r2SCAN run on Pd4Ca2As3P (P-4m2, tetragonal) finished: unscreened Drude plasma frequency ħω_p = 4.05 eV, lowest of the three principal unscreened plasma energies = 3.09 eV, lowest bulk plasmon energy = 15.03 eV, −ε′/ε″ (633 nm) = 0.94, solar absorptance αs (opaque) = 39 %, visible light transmittance of a 10 nm film = 48 %
r2SCAN run on SnCuRhHf (F-43m, cubic) finished: unscreened Drude plasma frequency ħω_p = 1.68 eV, lowest bulk plasmon energy = 14.31 eV, interband transition threshold = 0.95 eV, solar absorptance αs (opaque) = 48 %, visible light transmittance of a 10 nm film = 26 %, ⟨ε2^inter⟩ (800–2500 nm) = 18
r2SCAN run on Rh2Ti6N (P21/c, monoclinic) finished: unscreened Drude plasma frequency ħω_p = 2.68 eV, lowest of the three principal unscreened plasma energies = 2.51 eV, lowest bulk plasmon energy = 13.79 eV, solar absorptance αs (opaque) = 45 %, visible light transmittance of a 10 nm film = 27 %, spectral extent of optical hyperbolicity = 0.00 eV
r2SCAN run on NbNi6Al (P-6m2) finished: unscreened Drude plasma frequency ħω_p = 1.88 eV, lowest of the three principal unscreened plasma energies = 1.70 eV, lowest bulk plasmon energy = 16.31 eV, −ε′/ε″ (633 nm) = 0.02, solar absorptance αs (opaque) = 37 %, visible light transmittance of a 10 nm film = 13 %
r2SCAN run on Sr4Mg6F19 (I23) finished: unscreened Drude plasma frequency ħω_p = 2.06 eV, lowest bulk plasmon energy = 1.38 eV, interband transition threshold = 10.32 eV, width Δ(ħω) of the transparency band above the plasmon = 8.94 eV, solar absorptance αs (opaque) = 77 %, visible light transmittance of a 10 nm film = 97 %
r2SCAN run on Hf6CoSi2 (P-62m) finished: unscreened Drude plasma frequency ħω_p = 3.71 eV, lowest of the three principal unscreened plasma energies = 2.43 eV, lowest bulk plasmon energy = 18.51 eV, solar absorptance αs (opaque) = 44 %, visible light transmittance of a 10 nm film = 24 %, spectral extent of optical hyperbolicity = 0.00 eV
r2SCAN run on Ag5Al6 (C2/m) finished: unscreened Drude plasma frequency ħω_p = 6.38 eV, lowest of the three principal unscreened plasma energies = 5.47 eV, lowest bulk plasmon energy = 11.88 eV, −ε′/ε″ (633 nm) = 0.96, solar absorptance αs (opaque) = 20 %, visible light transmittance of a 10 nm film = 13 %
r2SCAN+rVV10 run on CsPdS (C2/m) finished: unscreened Drude plasma frequency ħω_p = 2.98 eV, lowest of the three principal unscreened plasma energies = 0.17 eV, lowest bulk plasmon energy = 2.24 eV, width Δ(ħω) of the transparency band above the plasmon = 0.66 eV, solar absorptance αs (opaque) = 69 %, visible light transmittance of a 10 nm film = 84 %